BaRh2Si2 (I4/mmm) | r2SCAN | plasma frequency: 3.35 eV | rms Fermi velocity: 6.29 ×10⁵ m/s | resistivity times mean free path: 28.7 ×10⁻¹⁶ Ω m² | lowest plasma frequency: 2.96 eV | highest plasma frequency: 4.03 eV | resistivity times mean free path along best axis: 22.9 ×10⁻¹⁶ Ω m²
Na(110) coating on Sr-terminated orthorhombic perovskite-type SrHfO3(101) | r²SCAN+rVV10 (remark: this method failed a lab check: a work of adhesion's change between two substrates) | work of separation: 0.610 J/m² | work of adhesion (at most twice the metal's surface energy): 0.526 J/m² | contact angle: 0 degrees
C6H3Cl2OTl (P21/c), vacancy on the carbon sublattice (V_C), site 4e at 0.46 0.19 0.6, in equilibrium with the phases into which the crystal would decompose | r²SCAN+rVV10 with HSE06 band edges (remark: further charges may be stable) | formation energy with Fermi level at valence band top (charge +2): 1.22 eV | formation energy with Fermi level at valence band top (charge +1): 0.36 eV | formation energy with Fermi level at valence band top (charge 0): 0.80 eV
InSe(0001) [P-6m2] grown on Zn3Mo2O9(001) | r²SCAN+rVV10 with HSE06 band edges | valence offset (film less substrate): 1.33 eV | conduction offset (film less substrate): -1.97 eV